First-principles data

Task: estimate the MS-B86bl result for TiMo<sub>3</sub>Si<sub>8</sub> [Pm, No. 6] (fixed TiMo<sub>3</sub>Ge<sub>8</sub> cell).
Answer: mean density of states in a window of roughly ±0.4 eV centred on E<sub>F</sub> 0.388 states/eV per atom

Task: estimate the r²SCAN+D3(BJ)-ATM result for Y<sub>2</sub>Mg<sub>3</sub>SiGe [P-1, No. 2].
Answer: mean density of states in a window of roughly ±0.4 eV centred on E<sub>F</sub> 0.455 states/eV per atom

Task: estimate the GFN1-xTB (tight binding) result for TaW<sub>4</sub>S<sub>9</sub>Te [R3m, No. 160].
Answer: mean density of states in a window of roughly ±0.4 eV centred on E<sub>F</sub> 0.251 states/eV per atom

Q: What does TM give for Cr<sub>2</sub>TaMoC<sub>4</sub> [Pmm2, No. 25] (ordered, space group Pmm2, 44% unlike pairs)?
A: The mean density of states in a window of roughly ±0.4 eV centred on E<sub>F</sub> is 0.494 states/eV per atom.

Q: What does PBEsol give for a platinum atom occupying a copper lattice site (next to 4 Ag, 4 Co and 4 Cu) in CoAgCu<sub>3</sub> [I4mm, No. 107] (1 out of 15)?
A: The mean density of states in a window of roughly ±0.4 eV centred on E<sub>F</sub> is 0.683 states/eV per atom, the spin polarization near E<sub>F</sub> is -54.16 %, the total spin moment m<sub>s</sub> of the cell is 8.404 μ_B and the highest spin magnetic moment among all atomic sites is 1.672 μ_B.

Q: What does HSE06 give for Al<sub>2</sub>BN<sub>2</sub>Sb [P3m1, No. 156]?
A: The mean density of states in a window of roughly ±0.4 eV centred on E<sub>F</sub> is 0.090 states/eV per atom.

Q: What does HSE06 give for AgMnSnSe4 [Imma]?
A: The mean density of states in a window of roughly ±0.4 eV centred on E<sub>F</sub> is 0.205 states/eV per atom, the spin polarization near E<sub>F</sub> is 93.52 % and the highest spin magnetic moment among all atomic sites is 4.309 μ_B.

Task: estimate the HISS result for Pt7Cu2 [P-31m].
Answer: mean density of states in a window of roughly ±0.4 eV centred on E<sub>F</sub> 0.584 states/eV per atom

Q: What does r²SCAN give for NbV<sub>2</sub>Al<sub>3</sub> [C2/m, No. 12]?
A: The mean density of states in a window of roughly ±0.4 eV centred on E<sub>F</sub> is 0.616 states/eV per atom, the Γ-point frequency of the computational cell's topmost phonon branch is 372.2 1/cm and the mixing energy relative to VAl and NbAl in the Cmmm structure is 5.203 meV/atom.

Task: estimate the LDA result for a gold atom occupying a platinum lattice site in Fe<sub>3</sub>Pt [Pm-3n, No. 223] (1 out of 8).
Answer: mean density of states in a window of roughly ±0.4 eV centred on E<sub>F</sub> 1.097 states/eV per atom, spin polarization near E<sub>F</sub> -34.61 %, total spin moment m<sub>s</sub> of the cell 64.76 μ_B and highest spin magnetic moment among all atomic sites 2.555 μ_B

Task: estimate the HSE06 result for a bismuth atom occupying a tin lattice site in Sr<sub>2</sub>Ni<sub>4</sub>SnAs<sub>3</sub> [P-4m2, No. 115] (1 out of 4).
Answer: mean density of states in a window of roughly ±0.4 eV centred on E<sub>F</sub> 0.428 states/eV per atom

Q: What does mBEEF give for a neutral gallium-on-indium antisite defect in Ti<sub>2</sub>Pd<sub>2</sub>InGa [P-6m2, No. 187] (supercell size: 36 atoms)?
A: The mean density of states in a window of roughly ±0.4 eV centred on E<sub>F</sub> is 0.680 states/eV per atom.